Computed values

HSE06 run on non-crystalline Al25Si12.5O62.5, germanium dopant on an aluminum site (GeAl) (remark: this method missed its lab check; a learned potential made the glass; HSE06 spreads holes too much in silica; only 3 of 6 sites gave a value) finished: standard deviation of the site distribution of vertical levels for the +1 to 0 transition, referenced to the valence band top = 0.16 eV
HSE06 run on amorphous Sc2O3, interstitial Li (remark: this method missed its lab check; a learned potential made the glass; only 2 of 6 sites gave a value) finished: standard deviation of the site distribution of vertical levels for the 0 to +1 transition, referenced to the valence band top = 0.00 eV
HSE06 run on non-crystalline Al40O60, phosphorus dopant on an aluminum site (PAl) (remark: this method missed its lab check; a learned potential made the glass) finished: standard deviation of the site distribution of vertical levels for the +1 to +2 transition, referenced to the valence band top = 0.52 eV, standard deviation of the site distribution of vertical levels for the +1 to 0 transition, referenced to the valence band top = 0.38 eV, standard deviation of the site distribution of vertical levels for the -1 to 0 transition, referenced to the valence band top = 0.30 eV
HSE06 run on non-crystalline La40O60, chromium dopant on a lanthanum site (CrLa) (remark: this method missed its lab check; a learned potential made the glass) finished: standard deviation of the site distribution of vertical levels for the -1 to 0 transition, referenced to the valence band top = 0.17 eV
HSE06 run on amorphous InGaZnO4, Na on Zn's site (remark: this method missed its lab check; a learned potential made the glass) finished: standard deviation of the site distribution of vertical levels for the 0 to -1 transition, referenced to the valence band top = 0.10 eV
HSE06 run on non-crystalline Y40O60, interstitial chlorine atom (Cl(i)) (remark: this method missed its lab check; a learned potential made the glass; only 3 of 6 sites gave a value) finished: standard deviation of the site distribution of vertical levels for the 0 to -1 transition, referenced to the valence band top = 0.40 eV
HSE06 run on non-crystalline La20Al20O60, titanium dopant on an aluminum site (TiAl) (remark: this method missed its lab check; a learned potential made the glass) finished: standard deviation of the site distribution of vertical levels for the +1 to 0 transition, referenced to the valence band top = 0.35 eV, standard deviation of the site distribution of vertical levels for the 0 to +1 transition, referenced to the valence band top = 0.22 eV, standard deviation of the site distribution of vertical levels for the -1 to 0 transition, referenced to the valence band top = 0.20 eV
HSE06 run on non-crystalline Sr20Ti20O60, interstitial hydrogen atom (H(i)) (remark: this method missed its lab check; a learned potential made the glass) finished: standard deviation of the site distribution of vertical levels for the -1 to 0 transition, referenced to the valence band top = 0.21 eV